{"compound": "Mg1 P2 Sr2", "space_group": "Cmc2_1, #36", "system": "n-type conduction", "method": "r²SCAN + spin-orbit coupling", "thermopower at 900 K for a doping level of 1e+18 cm⁻³ [μV/K]": -577, "thermopower at 900 K for a doping level of 1e+19 cm⁻³ [μV/K]": -381, "thermopower at 900 K for a doping level of 1e+20 cm⁻³ [μV/K]": -204, "thermopower at 900 K for a doping level of 1e+21 cm⁻³ [μV/K]": -96}
{"compound": "As1 F1 O4 Sn1", "space_group": "Pnma, #62", "system": "positive charge carriers (holes)", "method": "r²SCAN + spin-orbit coupling", "thermopower at 900 K for a doping level of 1e+18 cm⁻³ [μV/K]": 816, "thermopower at 900 K for a doping level of 1e+19 cm⁻³ [μV/K]": 617, "thermopower at 900 K for a doping level of 1e+20 cm⁻³ [μV/K]": 419, "thermopower at 900 K for a doping level of 1e+21 cm⁻³ [μV/K]": 222}
{"compound": "Ba1 O2 Sn1", "space_group": "P2_1/c, #14", "system": "positive charge carriers (holes)", "method": "HSE06 + spin-orbit coupling", "thermopower at 900 K for a doping level of 1e+18 cm⁻³ [μV/K]": 669, "thermopower at 900 K for a doping level of 1e+19 cm⁻³ [μV/K]": 471, "thermopower at 900 K for a doping level of 1e+20 cm⁻³ [μV/K]": 276, "thermopower at 900 K for a doping level of 1e+21 cm⁻³ [μV/K]": 102}
{"compound": "cubic perovskite lead zirconium oxide", "system": "n-type conduction", "method": "HSE06 + spin-orbit coupling", "thermopower at 900 K for a doping level of 1e+18 cm⁻³ [μV/K]": -592, "thermopower at 900 K for a doping level of 1e+19 cm⁻³ [μV/K]": -395, "thermopower at 900 K for a doping level of 1e+20 cm⁻³ [μV/K]": -207, "thermopower at 900 K for a doping level of 1e+21 cm⁻³ [μV/K]": -74}
{"compound": "Ge1 In2 Se4", "space_group": "C2/m, #12", "system": "positive charge carriers (holes)", "method": "HSE06 + spin-orbit coupling", "thermopower at 900 K for a doping level of 1e+18 cm⁻³ [μV/K]": 20, "thermopower at 900 K for a doping level of 1e+19 cm⁻³ [μV/K]": 337, "thermopower at 900 K for a doping level of 1e+20 cm⁻³ [μV/K]": 261, "thermopower at 900 K for a doping level of 1e+21 cm⁻³ [μV/K]": 105}
{"compound": "Au1 Bi1 Yb1", "space_group": "P6_3mc, #186", "system": "n-type conduction", "method": "r²SCAN + spin-orbit coupling", "remark": "The undoped crystal's own electrons and holes change the coefficient by 10 μV/K or more up to 10²¹ per cm³ at 300 K, up to 10²¹ at 600 K and up to 10²¹ at 900 K, and the second set's often at heavier doping and lower temperature too. Those values hang on the overlap, and on giving electrons and holes the same relaxation time. r2SCAN can close a real gap", "thermopower at 900 K for a doping level of 1e+18 cm⁻³ [μV/K]": -96, "thermopower at 900 K for a doping level of 1e+19 cm⁻³ [μV/K]": -96, "thermopower at 900 K for a doping level of 1e+20 cm⁻³ [μV/K]": -95, "thermopower at 900 K for a doping level of 1e+21 cm⁻³ [μV/K]": -86}
{"compound": "As2 Be2 Ca1", "space_group": "P-3m1, #164", "system": "n-type conduction", "method": "HSE06 + spin-orbit coupling", "thermopower at 900 K for a doping level of 1e+18 cm⁻³ [μV/K]": -701, "thermopower at 900 K for a doping level of 1e+19 cm⁻³ [μV/K]": -512, "thermopower at 900 K for a doping level of 1e+20 cm⁻³ [μV/K]": -315, "thermopower at 900 K for a doping level of 1e+21 cm⁻³ [μV/K]": -125}
{"compound": "Hf1 Mg2 N4 Zr1", "space_group": "P2/m, #10", "system": "positive charge carriers (holes)", "method": "HSE06 + spin-orbit coupling", "thermopower at 900 K for a doping level of 1e+18 cm⁻³ [μV/K]": 754, "thermopower at 900 K for a doping level of 1e+19 cm⁻³ [μV/K]": 556, "thermopower at 900 K for a doping level of 1e+20 cm⁻³ [μV/K]": 359, "thermopower at 900 K for a doping level of 1e+21 cm⁻³ [μV/K]": 174}
{"compound": "B12 Cl1 H12 Rb3", "space_group": "R-3m, #166", "system": "n-type conduction", "method": "r²SCAN + spin-orbit coupling", "thermopower at 900 K for a doping level of 1e+18 cm⁻³ [μV/K]": -541, "thermopower at 900 K for a doping level of 1e+19 cm⁻³ [μV/K]": -345, "thermopower at 900 K for a doping level of 1e+20 cm⁻³ [μV/K]": -168}
{"compound": "As1 Ba1 Se2", "space_group": "C2, #5", "system": "positive charge carriers (holes)", "method": "r²SCAN + spin-orbit coupling", "thermopower at 900 K for a doping level of 1e+18 cm⁻³ [μV/K]": 764, "thermopower at 900 K for a doping level of 1e+19 cm⁻³ [μV/K]": 570, "thermopower at 900 K for a doping level of 1e+20 cm⁻³ [μV/K]": 373, "thermopower at 900 K for a doping level of 1e+21 cm⁻³ [μV/K]": 179}
{"compound": "La2O(CN2)2", "space_group": "C2/c", "system": "electrons", "method": "r²SCAN + spin-orbit coupling", "thermopower at 900 K for a doping level of 1e+18 cm⁻³ [μV/K]": -760, "thermopower at 900 K for a doping level of 1e+19 cm⁻³ [μV/K]": -561, "thermopower at 900 K for a doping level of 1e+20 cm⁻³ [μV/K]": -364, "thermopower at 900 K for a doping level of 1e+21 cm⁻³ [μV/K]": -170}
{"compound": "Ca2GeSiN4", "space_group": "I-4", "system": "holes", "method": "HSE06 + spin-orbit coupling", "thermopower at 900 K for a doping level of 1e+18 cm⁻³ [μV/K]": 841, "thermopower at 900 K for a doping level of 1e+19 cm⁻³ [μV/K]": 643, "thermopower at 900 K for a doping level of 1e+20 cm⁻³ [μV/K]": 445, "thermopower at 900 K for a doping level of 1e+21 cm⁻³ [μV/K]": 250}
{"compound": "Li2SrTa2O7", "space_group": "I4/mmm", "system": "electrons", "method": "r²SCAN + spin-orbit coupling", "thermopower at 900 K for a doping level of 1e+18 cm⁻³ [μV/K]": -618, "thermopower at 900 K for a doping level of 1e+19 cm⁻³ [μV/K]": -420, "thermopower at 900 K for a doping level of 1e+20 cm⁻³ [μV/K]": -227, "thermopower at 900 K for a doping level of 1e+21 cm⁻³ [μV/K]": -63}
{"compound": "Ga1 S2", "space_group": "P-1, #2", "system": "positive charge carriers (holes)", "method": "r²SCAN + spin-orbit coupling", "remark": "The undoped crystal's own electrons and holes change the coefficient by 10 μV/K or more up to 10¹⁸ per cm³ at 900 K, and the second set's often at heavier doping and lower temperature too. Those values hang on the gap, and on giving electrons and holes the same relaxation time. r2SCAN usually makes a gap too narrow. HSE06 gives these bands a gap of 2.16 eV", "thermopower at 900 K for a doping level of 1e+18 cm⁻³ [μV/K]": 774, "thermopower at 900 K for a doping level of 1e+19 cm⁻³ [μV/K]": 601, "thermopower at 900 K for a doping level of 1e+20 cm⁻³ [μV/K]": 403, "thermopower at 900 K for a doping level of 1e+21 cm⁻³ [μV/K]": 203}
{"compound": "hexagonal delafossite YCuO2", "system": "positive charge carriers (holes)", "method": "r²SCAN + spin-orbit coupling", "thermopower at 900 K for a doping level of 1e+18 cm⁻³ [μV/K]": 890, "thermopower at 900 K for a doping level of 1e+19 cm⁻³ [μV/K]": 692, "thermopower at 900 K for a doping level of 1e+20 cm⁻³ [μV/K]": 493, "thermopower at 900 K for a doping level of 1e+21 cm⁻³ [μV/K]": 294}
{"compound": "Ag1 F4 Y1", "space_group": "P4/mmm, #123", "system": "positive charge carriers (holes)", "method": "HSE06 + spin-orbit coupling", "remark": "The holes are so heavy that they may hop rather than move in bands, which the calculation assumes", "thermopower at 900 K for a doping level of 1e+18 cm⁻³ [μV/K]": 909, "thermopower at 900 K for a doping level of 1e+19 cm⁻³ [μV/K]": 710, "thermopower at 900 K for a doping level of 1e+20 cm⁻³ [μV/K]": 512, "thermopower at 900 K for a doping level of 1e+21 cm⁻³ [μV/K]": 312}
{"compound": "InTe (indium(II) telluride)", "space_group": "R-3m, #166", "system": "positive charge carriers (holes)", "method": "r²SCAN + spin-orbit coupling", "remark": "The undoped crystal's own electrons and holes change the coefficient by 10 μV/K or more up to 10¹⁸ per cm³ at 600 K and up to 10¹⁹ at 900 K, and the second set's often at heavier doping and lower temperature too. Those values hang on the gap, and on giving electrons and holes the same relaxation time. r2SCAN usually makes a gap too narrow. HSE06 gives these bands a gap of 0.84 eV", "thermopower at 900 K for a doping level of 1e+18 cm⁻³ [μV/K]": 78, "thermopower at 900 K for a doping level of 1e+19 cm⁻³ [μV/K]": 296, "thermopower at 900 K for a doping level of 1e+20 cm⁻³ [μV/K]": 147}
{"compound": "NaIO3 (sodium iodate)", "space_group": "Pnma, #62", "system": "n-type conduction", "method": "r²SCAN + spin-orbit coupling", "thermopower at 900 K for a doping level of 1e+18 cm⁻³ [μV/K]": -744, "thermopower at 900 K for a doping level of 1e+19 cm⁻³ [μV/K]": -546, "thermopower at 900 K for a doping level of 1e+20 cm⁻³ [μV/K]": -348, "thermopower at 900 K for a doping level of 1e+21 cm⁻³ [μV/K]": -160}
{"compound": "AgAuF6", "space_group": "R-3", "system": "holes", "method": "r²SCAN + spin-orbit coupling", "remark": "The undoped crystal's own electrons and holes change the coefficient by 10 μV/K or more up to 10¹⁸ per cm³ at 600 K and up to 10¹⁹ at 900 K, and the second set's often at heavier doping and lower temperature too. Those values hang on the gap, and on giving electrons and holes the same relaxation time. r2SCAN usually makes a gap too narrow. HSE06 gives these bands a gap of 1.39 eV", "thermopower at 900 K for a doping level of 1e+18 cm⁻³ [μV/K]": 111, "thermopower at 900 K for a doping level of 1e+19 cm⁻³ [μV/K]": 342, "thermopower at 900 K for a doping level of 1e+20 cm⁻³ [μV/K]": 410, "thermopower at 900 K for a doping level of 1e+21 cm⁻³ [μV/K]": 217}
{"compound": "Hf7ZrO16", "space_group": "P1", "system": "electrons", "method": "HSE06 + spin-orbit coupling", "thermopower at 900 K for a doping level of 1e+18 cm⁻³ [μV/K]": -793, "thermopower at 900 K for a doping level of 1e+19 cm⁻³ [μV/K]": -595, "thermopower at 900 K for a doping level of 1e+20 cm⁻³ [μV/K]": -396, "thermopower at 900 K for a doping level of 1e+21 cm⁻³ [μV/K]": -201}
{"compound": "Bi2S6O21", "space_group": "P-1", "system": "holes", "method": "HSE06 + spin-orbit coupling", "remark": "The holes are so heavy that they may hop rather than move in bands, which the calculation assumes", "thermopower at 900 K for a doping level of 1e+18 cm⁻³ [μV/K]": 816, "thermopower at 900 K for a doping level of 1e+19 cm⁻³ [μV/K]": 618, "thermopower at 900 K for a doping level of 1e+20 cm⁻³ [μV/K]": 420, "thermopower at 900 K for a doping level of 1e+21 cm⁻³ [μV/K]": 228}
{"compound": "CuMo2SbO8", "space_group": "C2/c", "system": "electrons", "method": "r²SCAN + spin-orbit coupling", "remark": "The undoped crystal's own electrons and holes change the coefficient by 10 μV/K or more up to 10¹⁸ per cm³ at 600 K and up to 10²⁰ at 900 K, and the second set's often at heavier doping and lower temperature too. Those values hang on the gap, and on giving electrons and holes the same relaxation time. r2SCAN usually makes a gap too narrow. HSE06 gives these bands a gap of 1.51 eV", "thermopower at 900 K for a doping level of 1e+18 cm⁻³ [μV/K]": -385, "thermopower at 900 K for a doping level of 1e+19 cm⁻³ [μV/K]": -409, "thermopower at 900 K for a doping level of 1e+20 cm⁻³ [μV/K]": -381, "thermopower at 900 K for a doping level of 1e+21 cm⁻³ [μV/K]": -197}
{"compound": "delta′-strontium metasilicate", "space_group": "P2_1/c, #14", "system": "n-type conduction", "method": "HSE06 + spin-orbit coupling", "thermopower at 900 K for a doping level of 1e+18 cm⁻³ [μV/K]": -530, "thermopower at 900 K for a doping level of 1e+19 cm⁻³ [μV/K]": -333, "thermopower at 900 K for a doping level of 1e+20 cm⁻³ [μV/K]": -152}
{"compound": "BaSe2 (barium diselenide)", "space_group": "C2/c, #15", "system": "n-type conduction", "method": "r²SCAN + spin-orbit coupling", "remark": "The undoped crystal's own electrons and holes change the coefficient by 10 μV/K or more up to 10¹⁸ per cm³ at 900 K, and the second set's often at heavier doping and lower temperature too. Those values hang on the gap, and on giving electrons and holes the same relaxation time. r2SCAN usually makes a gap too narrow. HSE06 gives these bands a gap of 1.58 eV", "thermopower at 900 K for a doping level of 1e+18 cm⁻³ [μV/K]": -628, "thermopower at 900 K for a doping level of 1e+19 cm⁻³ [μV/K]": -536, "thermopower at 900 K for a doping level of 1e+20 cm⁻³ [μV/K]": -340, "thermopower at 900 K for a doping level of 1e+21 cm⁻³ [μV/K]": -136}